DFT results

Sc3C2 (P-3m1, trigonal) / optB88-vdW / volume of the conventional unit cell: 81.65 Å³ / number of atoms in the cell: 5 / volume per atom: 16.33 Å³
B2 SrO / r2SCAN / unit cell volume: 30.10 Å³ / number of atoms in the cell: 2
InAl5As4Sb2 (P3m1, trigonal) / r2SCAN / cell volume V (Z = 1): 309.8 Å³
AlB7N8 (Imm2, orthorhombic) / PBE+D3(BJ) / cell volume: 303.5 Å³ / number of formula units Z: 2
Ba4PBiS (I4mm, tetragonal) / MACE-MPA-0 (machine-learned potential) / volume of the unit cell (14 atoms): 585.2 Å³ / volume per atom: 41.80 Å³
MgCd2ZnTe4 (Cm, monoclinic) / PBEsol / cell volume V: 518.1 Å³ / number of atoms in the cell: 16 / volume per atom: 32.38 Å³
double perovskite LiBa2ReO6 (Fm-3m, cubic) / PBE / conventional cell volume: 548.8 Å³ / number of atoms in the cell: 40 / volume per atom: 13.72 Å³
LiAsF6 (R-3, rhombohedral) / PBEsol (remark: doubtful) / conventional cell volume (hexagonal axes): 294.0 Å³ / number of atoms in the cell: 24 / volume per atom: 12.25 Å³
BaAsO2I (Ama2, orthorhombic) / r2SCAN+rVV10 / cell volume: 462.6 Å³ / number of atoms in the cell: 20
FeB-type TiSi (Pnma, orthorhombic) / PET-OMat-S (machine-learned potential) / cell volume (8 atoms): 123.9 Å³
altaite (PbTe) / revPBE+D3 / conventional cell volume (Z = 4): 267.1 Å³
InGaSSe (R3m, rhombohedral) / PET-OMat-S+D3(BJ) (machine-learned potential) / unit cell volume (hexagonal axes): 301.0 Å³ / number of atoms in the cell: 12 / volume per atom: 25.08 Å³
CuGaCl2Br2 (Cm) / LDA / unit cell volume: 259.9 Å³ / number of atoms in the cell: 12
KAgC2 (P4_2/mmc, tetragonal) / r2SCAN / volume of the conventional unit cell (Z = 2): 197.4 Å³ / volume per atom: 24.67 Å³
Zr3Hf (Pm-3m) / PET-OMat-S (machine-learned potential) / conventional cell volume: 92.07 Å³ / number of atoms in the cell: 4
Tl2CdGeS4 (I-42m, tetragonal) / r2SCAN / unit cell volume: 403.5 Å³ / number of formula units Z: 2
Ta2AlC (Cm) / HSE06 / unit cell volume: 113.8 Å³ / number of formula units Z: 2
Al2PSbO8 (Cmmm, orthorhombic) / r2SCAN+rVV10 / volume of the unit cell: 215.9 Å³ / number of formula units Z: 2
CuGa2Si2 (Cmcm, orthorhombic) / r2SCAN / unit-cell volume: 2850 Å³ / number of formula units Z: 32
SrRuTeO6 (P312) / optB88-vdW / unit-cell volume: 129.4 Å³ / number of atoms in the cell: 9 / volume per atom: 14.38 Å³
Li2AgAsI6 (R-3, rhombohedral) / HSE06 / volume of the unit cell (hexagonal axes, Z = 3): 964.0 Å³
Mg2Cd6S7Se (P3m1, trigonal) / SevenNet-0 (machine-learned potential) / cell volume V (16 atoms): 414.6 Å³
ordered V3Te0.5Se0.5 (Pm-3, cubic) / HSE06 / volume of the conventional unit cell: 107.8 Å³ / number of atoms in the cell: 8
Ga3Te2S2 (C2/m, monoclinic) / r2SCAN / unit cell volume: 316.7 Å³ / number of atoms in the cell: 14
CrSCl (Imma, orthorhombic) / r2SCAN+rVV10 / unit cell volume (12 atoms): 237.6 Å³
Sn2Ge5Se7 (R-3m) / LDA / conventional cell volume (hexagonal axes): 963.3 Å³ / number of formula units Z: 3
γ-Ge3N4 (Fd-3m, cubic) / PBEsol / unit cell volume: 558.1 Å³ / number of atoms in the cell: 56 / volume per atom: 9.966 Å³
LaTa3O9 (Pmmm) / r2SCAN / conventional cell volume (26 atoms): 366.6 Å³
Co3Ag3Sb4 (P4/mmm, tetragonal) / r2SCAN+rVV10 / unit cell volume: 188.6 Å³ / number of atoms in the cell: 10
Hf3TiN4 (Pmmm) / AM05 / unit cell volume: 87.76 Å³ / number of atoms in the cell: 8
CaVO2 (R-3m) / r2SCAN / conventional cell volume (hexagonal axes, Z = 3): 137.5 Å³
BaAgBi (P6_3/mmc, hexagonal) / PBE / unit cell volume: 210.6 Å³ / number of formula units Z: 2